r²SCAN+rVV10 run on BN [P-6m2] finished: magnetic moment = 0.00 μB per formula unit
r2SCAN meta-GGA run on VZn7 [Fm-3m] finished: magnetic moment = 0.00 μB per formula unit
r²SCAN+U run on huntite-type NdFe3(BO3)4 (remark: 4f moments left out) finished: magnetic moment = 0.00 μB per formula unit
r2SCAN meta-GGA run on BaIn [Pm-3m] finished: net moment = 0.00 μB/formula unit
r2SCAN meta-GGA run on K3Sc2Bi3 [Pmmn] finished: total magnetic moment = 0.00 μB/formula unit
HSE12 run on Sr2MnTaO6 [Fm-3m] (remark: another spin order may be lower) finished: magnetic moment = 4.0 μB per formula unit
r2SCAN meta-GGA run on Cu3Be2Zn [P4/mmm] finished: magnetic moment = 0.00 μB/formula unit
r2SCAN meta-GGA run on Th4P3 [Pm-3m] finished: total magnetic moment = 0.00 μB per formula unit